We ran r²SCAN on tetragonal Pd5SnAs [#123] and found that its density of states at the Fermi level is 0.50 per eV per atom.
When monoclinic Na5Mg2Tl4 [#10] is calculated with r²SCAN, the density of states at the Fermi level is 0.37 per eV per atom.
We ran r²SCAN on cubic Ni4CoFeS8 [#216] and found that its density of states at the Fermi level is 0.58 per eV per atom.
When CrRu6Ga5 [Cmmm] is calculated with r²SCAN, the density of states at the Fermi level is 0.76 per eV per atom.
We ran r²SCAN on tetragonal Y2Nb2Ge2C [#139] and found that its density of states at the Fermi level is 0.52 per eV per atom.
When orthorhombic Mg8Pd2In3 [#65] is calculated with r²SCAN, the density of states at the Fermi level is 0.34 per eV per atom.
We ran r²SCAN on tetragonal Y2PtCu3Al4 [#115] and found that its density of states at the Fermi level is 0.44 per eV per atom.
When Pt3Cu2Au [Fddd] is calculated with r²SCAN, the density of states at the Fermi level is 0.43 per eV per atom.
When Pd3Pb [Pm-3m] is calculated with r²SCAN, the density of states at the Fermi level is 0.17 per eV per atom.
When InGa14Sn [Amm2] is calculated with r²SCAN, the density of states at the Fermi level is 0.36 per eV per atom.
We ran r²SCAN on orthorhombic ScPtGaGe [#38] and found that its density of states at the Fermi level is 0.40 per eV per atom.
We ran r²SCAN on cubic Fe7Ni [#229] and found that its density of states at the Fermi level is 0.30 per eV per atom.